Computed values

HfPt3Zr4N2 (Fmmm)
functional: MACE-MPA-0 (machine-learned potential)
remark: doubtful: it relaxed to a cell whose proportions differ from the given one's by over 8%
lowest Γ-point phonon frequency excluding acoustic modes (imaginary reported as negative): -60.56 1/cm

In-Ag-Sn compound In₂AgSn₂ (P3̄m1)
functional: DFT (PBEsol)
lowest Γ-point phonon frequency excluding acoustic modes (imaginary reported as negative): 58.71 1/cm

Ni-Pd-In compound NiPdIn₄ (P4/mmm)
functional: PET-OMat-S (machine-learned potential)
lowest Γ-point phonon frequency excluding acoustic modes (imaginary reported as negative): 77.32 1/cm

In-Sn compound InSn (P4/mmm), ε_[100] = +2%, uniaxial
functional: DFT (PBEsol)
remark: doubtful: the k-mesh, or the interpolation on it, may be too coarse
lowest Γ-point phonon frequency excluding acoustic modes (imaginary reported as negative): 26.67 1/cm

magnesium silver gallium telluride (Mg₂AgGaTe₄) (I4̄2m), ε_[001] = +4.5%, uniaxial
functional: AM05
lowest Γ-point phonon frequency excluding acoustic modes (imaginary reported as negative): 38.84 1/cm

Ga₅N₃P₂ (R3m)
functional: DFT (PBEsol)
lowest Γ-point phonon frequency excluding acoustic modes (imaginary reported as negative): 60.44 1/cm

Sb₃ScSe₂S₂Te₂ (Cm)
functional: r2SCAN+D3(BJ)
lowest Γ-point phonon frequency excluding acoustic modes (imaginary reported as negative): 39.71 1/cm

Y-Co compound YCo (Cmcm), in the unit cell of YGe
functional: hybrid DFT (HSE06)
remark: doubtful
lowest Γ-point phonon frequency excluding acoustic modes (imaginary reported as negative): -43.89 1/cm

wurtzite cadmium sulfide
functional: DFT (PBEsol)
lowest Γ-point phonon frequency excluding acoustic modes (imaginary reported as negative): 44.08 1/cm
κl,avg (300 K): 14.06 W/(m K)
lattice thermal conductivity κ⊥ (normal to c) at 300 K: 13.85 W/(m K)
κph ∥ c at 300 K: 14.47 W/(m K)
κl,avg (300 K, no isotope scattering): 14.78 W/(m K)
experiment: thermal conductivity 15.9 W/(m K) (287 K), thermal conductivity 14 W/(m K) (greenockite, in the basal plane), thermal conductivity 16 W/(m K) (greenockite, along c)

AgIn₃As₂S₂ (P4̄m2), under 3 GPa
functional: DFT (LDA)
lowest Γ-point phonon frequency excluding acoustic modes (imaginary reported as negative): 22.63 1/cm

IrCu2Al (I4/mmm)
functional: MACE-MPA-0 (machine-learned potential)
lowest Γ-point phonon frequency excluding acoustic modes (imaginary reported as negative): 114.4 1/cm

MgZn4Se5 (R3m)
functional: PET-MAD-S 1.6 (machine-learned potential)
lowest Γ-point phonon frequency excluding acoustic modes (imaginary reported as negative): 35.14 1/cm

NiCuN (P4/nmm), at 12 GPa
functional: HISS
remark: doubtful: it relaxed to a cell whose proportions differ from the given one's by over 8%
lowest Γ-point phonon frequency excluding acoustic modes (imaginary reported as negative): 17.32 1/cm

zinc blende indium nitride, biaxially strained by -4.5% in the (110) plane, cell otherwise fixed
functional: SevenNet-l3i5 (machine-learned potential)
lowest Γ-point phonon frequency excluding acoustic modes (imaginary reported as negative): 472.0 1/cm

Cu2ZrP2 (P-3m1), +1.5% uniaxial strain along [0001]
functional: DFT (r2SCAN)
lowest Γ-point phonon frequency excluding acoustic modes (imaginary reported as negative): 108.0 1/cm

CuZnAs (P63mc), +1.6% biaxial strain in the (11-20) plane
functional: PET-MAD-S 1.6 (machine-learned potential)
lowest Γ-point phonon frequency excluding acoustic modes (imaginary reported as negative): 33.16 1/cm